With r2SCAN+rVV10, we obtain for K₂Pb₃C₃O₉F₂ (space group No. 194) an energy of formation of -1.9 eV per atom.

Calculations on Zn3As2 (space group P42/nmc) with r2SCAN+rVV10 yield an energy of formation of -0.2 eV per atom. Measurements on it find a formation enthalpy of -136 kJ/mol.

Calculations on V₅Ge₃ (space group No. 140) with BEEF-vdW, with its ensemble's spread yield an energy of formation of -0.3 eV per atom. In experiments on it, the formation enthalpy is -331.8 kJ/mol (tetragonal, 298 K).

With PET-OMat-S (machine-learned potential), we obtain for LaBrI₂ (space group No. 11) an energy of formation of -1.8 eV per atom.

With r2SCAN+rVV10, we obtain for C₁₁H₁₅NO₂ (space group No. 4) an energy of formation of -0.2 eV per atom.

Calculations on HfIn₂O₅ (space group No. 14) with r2SCAN yield an energy of formation of -2.5 eV per atom.

Calculations on HfRb₂Cl₆ (space group No. 148) with r2SCAN+D3(BJ)-ATM yield an energy of formation of -2.4 eV per atom.

With HSE06, we obtain for SrBa₂Si₆ (space group No. 148) (remark: doubtful: it includes the strain energy of another functional's geometry) an energy of formation of -0.4 eV per atom.

Calculations on Hf2V3Mn (space group R-3m) with MACE-MPA-0 (machine-learned potential) yield an energy of formation of -0.1 eV per atom.

With r2SCAN, we obtain for Cu₂SrSiAs (space group No. 107) an energy of formation of -0.5 eV per atom.

Calculations on Na2CdRhF8 (space group Cmmm) with r2SCAN yield an energy of formation of -2.4 eV per atom.

Calculations on Al₂PtZr (space group No. 62) with r2SCAN yield an energy of formation of -0.9 eV per atom.

Calculations on FrAgHgS2 (space group I-4m2) with PBEsol+SOC (remark: doubtful: it includes the strain energy of another functional's geometry) yield an energy of formation of -0.5 eV per atom.

Calculations on Al₂Mn₆ScGe₄ (space group No. 187) (FM state) with LDA (remark: doubtful: it includes the strain energy of another functional's geometry) yield an energy of formation of -0.3 eV per atom.

With r2SCAN, we obtain for ZnNiTa (space group No. 189) an energy of formation of -0.2 eV per atom.

Calculations on InY₆Si₂Te₃ (space group No. 12) with r2SCAN+rVV10 yield an energy of formation of -1.2 eV per atom.

With r2SCAN+SOC, we obtain for Lu₂MgB₆ (space group No. 191) an energy of formation of -0.6 eV per atom.

Calculations on C₂₂H₂₄N₂O₆S (space group No. 1) with r2SCAN+rVV10 yield an energy of formation of -0.2 eV per atom.

Calculations on BaSnTe3 (space group C2/m) with r2SCAN+rVV10 yield an energy of formation of -0.9 eV per atom.

With r2SCAN, we obtain for AlAg₂O₂ (space group No. 164) an energy of formation of -1.7 eV per atom.

Calculations on MnCr₃B₄ (space group No. 25) with r2SCAN yield an energy of formation of -0.4 eV per atom.

With r2SCAN, we obtain for AuCu₂O₄ (space group No. 12) an energy of formation of -0.5 eV per atom.

With r2SCAN, we obtain for VBa₂O₃H (space group No. 71) an energy of formation of -2.4 eV per atom.

With r2SCAN+rVV10, we obtain for Np₂MnRb₃Te₆ (space group No. 12) an energy of formation of -1.2 eV per atom.